| Formula | Space group | Functional | Result |
|---|---|---|---|
| 2H-ZnS | - | revPBE | unit cell volume 82.72 Å³; number of atoms in the cell 4 |
| NdNbO4 | #15 | r2SCAN | unit cell volume (Z = 4) 321.8 Å³ |
| calcite-type TiBO3 | #167 | SevenNet-l3i5 (machine-learned potential) | volume of the unit cell (hexagonal axes) 287.1 Å³; number of atoms in the cell 30 |
| YLiSTe | #166 | LDA | volume of the unit cell (hexagonal axes, 24 atoms) 564.5 Å³ |
| In4Al3As6Sb | #160 | PET-OMAD-S (machine-learned potential) | cell volume (hexagonal axes) 1123 Å³; number of formula units Z 3 |
| Ti5S8 | C2/m | r2SCAN | unit cell volume 471.6 Å³; number of formula units Z 2 |
| Ti2NbAlC2 | #186 | PET-OMat-S (machine-learned potential) | cell volume (Z = 2) 156.8 Å³ |
| La3Ru2Ga3 | #12 | r2SCAN | unit-cell volume (Z = 2) 375.0 Å³ |
| Y2ScAlN4 | #25 | PBE | volume of the conventional unit cell (8 atoms) 116.3 Å³ |
| rock-salt GeC | - | r2SCAN | cell volume 82.13 Å³; number of atoms in the cell 8 |
| CsRb2Mg12As9 | Cmmm | SevenNet-0 (machine-learned potential) | unit cell volume (48 atoms) 1292 Å³ |
| anatase-type ZrO2 | - | r²SCAN+rVV10 | unit cell volume (Z = 4) 171.3 Å³ |
| Ti2OSe2 | P63/m | r²SCAN+rVV10 | volume of the conventional unit cell (30 atoms) 536.7 Å³ |
| Lu2Zr2O7 | #12 | HSE06 | conventional cell volume (Z = 2) 348.8 Å³ |
| altaite (PbTe) | - | vdW-DF-cx | cell volume (Z = 4) 270.2 Å³; volume per atom 33.78 Å³ |
| MgCdZnSe3 | #44 | PET-OMat-S (machine-learned potential) | conventional cell volume 320.8 Å³; number of atoms in the cell 12; volume per atom 26.73 Å³ |
| antiperovskite Mg3BiN | - | r²SCAN+rVV10 | unit cell volume (Z = 1) 84.25 Å³ |
| Ruddlesden-Popper Sr2MoO4 | - | r2SCAN | unit-cell volume 196.9 Å³; number of formula units Z 2 |
| ilmenite-type ZnSiO3 | R-3 | r²SCAN+rVV10 | cell volume V (hexagonal axes, Z = 6) 266.9 Å³ |
| ScPdGa | Pnma | SCAN+rVV10 | unit cell volume (Z = 4) 202.7 Å³; volume per atom 16.89 Å³ |
| CuSiAsTe | #160 | SevenNet-0 (machine-learned potential) | volume of the conventional unit cell (hexagonal axes, 12 atoms) 285.1 Å³ |
| Zr3InC | #12 | r²SCAN+SOC | volume of the conventional unit cell 385.1 Å³; number of formula units Z 4 |
| MgZn | #63 | r2SCAN | unit cell volume 141.7 Å³; number of formula units Z 4; volume per atom 17.71 Å³ |
| Sc3InAlN5 | I4mm | r2SCAN | unit-cell volume 222.8 Å³; number of atoms in the cell 20; volume per atom 11.14 Å³ |